Compound  Space group  Theory  Result
YPdGa₃  I4̄m2  DFT-r2SCAN  closest Ga–Ga contact distance 2.42 Å; minimum Pd–Ga interatomic distance 2.53 Å; minimum Y–Ga interatomic distance 3.15 Å
Mg₈RuIr₂  Immm  DFT-r2SCAN  minimum Mg–Ir interatomic distance 2.72 Å; closest Mg–Mg contact distance 2.72 Å; minimum Mg–Ru interatomic distance 2.79 Å
C3H7BaN3O3S3  P21/c  r²SCAN+rVV10  minimum O–H interatomic distance 0.98 Å; minimum N–H interatomic distance 1.03 Å; minimum C–N interatomic distance 1.32 Å; minimum C–S interatomic distance 1.70 Å; minimum Ba–O interatomic distance 2.78 Å
La₂Pt₂Sb  P4/mbm  DFT-r2SCAN  closest Pt–Pt contact distance 2.77 Å; minimum La–Pt interatomic distance 2.96 Å; minimum Pt–Sb interatomic distance 3.07 Å